With r2SCAN+rVV10, we obtain for C15H16N4O2 (space group Cc) a hole mass 17° off [10−1] of 16 m₀, a hole mass 13° off [101] of 26 m₀ and a hole effective mass along the b axis of 43 m₀.
Calculations on RaMgCr2O8 (space group P-3m1) with r2SCAN meta-GGA yield a hole effective mass in the ab plane of 1.7 m₀.
Calculations on La4VOSe6 (space group P6_3mc) with r2SCAN meta-GGA yield a hole effective mass in the ab plane of 14 m₀ and a hole mass parallel to the c-axis of 1.2 m₀.
With r2SCAN+rVV10, we obtain for SbPCl4F6 (space group P4/n) a hole effective mass in the ab plane of 8.7 m₀ and a hole mass parallel to the c-axis of 38 m₀.